Computed values

compound	symmetry	system	method	remark	result
bismuth niobium oxide Bi₇Nb₃O₁₈	P1	interstitial H atom	DD-RSH-CAM	-	(+/0) donor level above the valence band 3.33 eV; (+/0) donor level below the conduction band 0.50 eV; (0/-) acceptor level above the valence band 3.49 eV; (0/-) acceptor level below the conduction band 0.35 eV
trigonal YOF	-	F vacancy	HSE	further charges may be stable	(+/0) donor level above the valence band 5.28 eV; (+/0) donor level below the conduction band 1.37 eV; (0/-) acceptor level above the valence band 5.68 eV; (0/-) acceptor level below the conduction band 0.97 eV
In₆PtGe₂O₉	Fm3̄m	antisite In on the Pt sublattice	DD-RSH-CAM	-	(3+/2+) triple donor level above the valence band 1.47 eV; (3+/2+) triple donor level below the conduction band 1.37 eV; (2+/+) double donor level above the valence band 1.53 eV; (2+/+) double donor level below the conduction band 1.31 eV; (+/0) donor level above the valence band 2.02 eV; (+/0) donor level below the conduction band 0.82 eV
SiAs₄Se₈	F4̄3m	F substitutional on Se, 16e Wyckoff site, (x, y, z) = (0.12, 0.12, 0.12)	HSE	-	(+/0) donor level above the valence band 1.03 eV; (+/0) donor level below the conduction band 0.00 eV